At the DFT-r2SCAN level, a neutral O vacancy in SnWO4 (Pnna) (site 8e at 0.1 0.1 0.9, O-rich) shows a formation energy without structural relaxation of 5.34 eV.